DFT results

compound  symmetry  system  functional  remark  result
rhombohedral thallium indium disulfide (TlInS₂)  No. 166  -  HSE06 + SOC  -  S_undoped(600 K) -147 μV K⁻¹; S_undoped(900 K) -120 μV K⁻¹
monoclinic In₄Sn₃  No. 11  -  r2SCAN  -  E_form 0.06 eV/atom
monoclinic RbHBrI  No. 6  -  r2SCAN  -  volumetric mass density 2.876 g cm⁻³; average nearest-neighbor distance ⟨dNN⟩ 2.216 Å; lattice parameter along the a axis 5.199 Å; b-axis lattice constant 4.915 Å; length of lattice vector c 6.768 Å; angle between the a and c axes of the conventional cell 101.7 degrees
tetragonal BaCa₂LaNi  No. 123  -  r2SCAN  -  Ni-site Vzz 11.0 ×10²¹ V/m²; η of the EFG at Ni 0.00; Ni quadrupolar coupling constant CQ (absolute value) 43.1 MHz; Ni NQR frequency ν_NQR (highest line) 21.6 MHz
glassy O₀.₇₁₄₃Ta₀.₂₈₅₇  -  Os(Ta), averaged over sites  HSE06  this method missed its lab check; a learned potential made the glass  vertical transition level (-1 → 0) relative to the valence band maximum 2.20 eV; EC − Et, vertical transition -1 → 0 2.69 eV; vertical transition level (-1 → -2) relative to the valence band maximum 4.46 eV; EC − Et, vertical transition -1 → -2 0.43 eV; vertical transition level (-2 → -1) relative to the valence band maximum 2.93 eV; EC − Et, vertical transition -2 → -1 1.95 eV
tetragonal Ta₂Ru₅B₂As  No. 127  -  r2SCAN  -  B quadrupolar coupling constant CQ (absolute value) 0.260 MHz; B NQR frequency ν_NQR (highest line) 0.133 MHz; As-site Vzz 6.16 ×10²¹ V/m²; η of the EFG at As 0.00; As quadrupolar coupling constant CQ (absolute value) 46.3 MHz; As NQR frequency ν_NQR (highest line) 23.1 MHz
In5PAs4  Imm2  (100) surface, 4.3 Å film  PBEsol  -  E_vac − E_CBM 3.63 eV
triclinic manganese(III) carbonate (Mn₂(CO₃)₃)  No. 2  -  r2SCAN+U  -  24 component of the elastic stiffness tensor in Voigt notation -0.8 GPa; 25 component of the elastic stiffness tensor in Voigt notation -10.6 GPa; 26 component of the elastic stiffness tensor in Voigt notation -0.8 GPa; 34 component of the elastic stiffness tensor in Voigt notation -1.9 GPa; 35 component of the elastic stiffness tensor in Voigt notation -9.3 GPa; 36 component of the elastic stiffness tensor in Voigt notation -0.2 GPa
orthorhombic lead monoxide (PbO)  No. 62  p-type transport  HSE06 + SOC  -  maximum S²σ/τ at 300 K for abs(S) ≥ 100 μV/K 6.3 ×10¹⁰ W/(m K² s)
orthorhombic ScNiC₂  No. 38  -  PBEsol  -  near-Fermi-level density of states (DOS, window half-width ≈ 0.2 eV) 0.360 states/eV per atom; average vF 3.036 10⁵ m/s; isotropic shear modulus μ (Hill approximation) 105.2 GPa; VRH-averaged elastic modulus E 265.7 GPa; ν_VRH 0.262; longitudinal wave velocity of the polycrystalline aggregate 7.992 km s⁻¹
orthorhombic HgP₂  No. 33  ε_[001] = +1.5%, uniaxial  HSE06  -  calculated energy band gap 1.93 eV
triclinic Li₅MnO₄  No. 2  -  r2SCAN + SOC  -  magnetocrystalline anisotropy constant 1.05 MJ/m³; magnetic anisotropy energy (MAE) 0.56 meV per magnetic atom
monoclinic SbSeCl  No. 5  -  LDA  doubtful: it includes the strain energy of another functional's geometry  ΔE relative to the P21/m configuration 81.98 meV per atom
cubic NbNiGa  No. 216  -  r2SCAN  -  averaged Nb self-IFC 225 N/m; averaged Ni self-IFC 201 N/m; averaged Ga self-IFC 158 N/m
orthorhombic Mg₅Ir₆Sn  No. 65  -  r2SCAN  -  bandwidth of hyperbolic dispersion 0.00 eV; avg. Im ε_inter for λ from 800 to 2500 nm 9.0
cubic silver orthophosphate  -  negative charge carriers (e⁻)  r2SCAN + SOC  The undoped crystal's own electrons and holes change the coefficient by 10 μV/K or more up to 10¹⁸ per cm³ at 600 K and up to 10¹⁹ at 900 K, and the second set's often at heavier doping and lower temperature too. Those values hang on the gap, and on giving electrons and holes the same relaxation time. r2SCAN usually makes a gap too narrow. HSE06 gives these bands a gap of 1.76 eV  Seebeck coefficient α for a doping density of 1e+18/cm³ at 300 K -377 μV K⁻¹; Seebeck coefficient α for a doping density of 1e+19/cm³ at 300 K -189 μV K⁻¹; Seebeck coefficient α for a doping density of 1e+20/cm³ at 300 K -58 μV K⁻¹
monoclinic Rb₂TeI₄Br₂  No. 12  -  r2SCAN+rVV10  -  shortest Te–Br bond length 2.72 Å; shortest Te–I bond length 2.94 Å; shortest Rb–Br bond length 3.47 Å
TiFeNiAl  F-43m  +4.5% biaxial strain in the (001) plane, other dimensions held  PET-OMat-S (machine-learned potential)  without LO-TO splitting  ω_max(Γ) 305 cm^-1
triclinic RbSnGaF₆  No. 1  at the lattice parameters of RbSnAlF₆  PBEsol  -  frequency of the lowest Γ-point optical mode (negative values denote imaginary frequencies) 44.73 cm^-1; direction-averaged optical dielectric constant 2.595; direction-averaged n(0) 1.611
hexagonal ZrNi₆Si₄  No. 187  -  HSE06  -  frequency of the lowest Γ-point optical mode (negative values denote imaginary frequencies) 123.3 cm^-1
BaCu2Si  P63/mmc  (10-10) surface, 3.6 Å film  PBEsol  -  specific surface energy 1.21 J m-2
amorphous Sb34Ge12Se54  -  -  r2SCAN  a learned potential made the glass  static relative permittivity εr 22.819
Sc3ZnGa3  C2/m  -  r2SCAN  -  44 component of the elastic stiffness tensor in Voigt notation 75.0 GPa; 55 component of the elastic stiffness tensor in Voigt notation 55.2 GPa; 66 component of the elastic stiffness tensor in Voigt notation 59.1 GPa; 15 component of the elastic stiffness tensor in Voigt notation 6.6 GPa; 25 component of the elastic stiffness tensor in Voigt notation -0.7 GPa; 35 component of the elastic stiffness tensor in Voigt notation 3.8 GPa
SrMgAu2Al2  P-3m1  -  r2SCAN  metallic, and in good metals electrons carry most of the heat  Pugh ratio (K/G) 1.86; compressional wave velocity 4.09 km s⁻¹; sound velocity vT (shear mode) 2.29 km s⁻¹; average acoustic velocity 2.54 km s⁻¹; Debye temperature 272 K; minimum lattice thermal conductivity κ_min 0.62 W/m-K